Computed values

compound; symmetry; case; functional; result
Zr3AsTe3; P21/m; -; r2SCAN+rVV10; average volume per atom 26 A^3/atom
hexagonal Rb3Sb; P63/mmc; interstitial Rb, in the growth that favours it most; r2SCAN+rVV10 with HSE06 band edges; "charge-state +1 formation energy (EF at the VB maximum) -0.73 eV; charge-state 0 formation energy (EF at the VB maximum) -0.10 eV"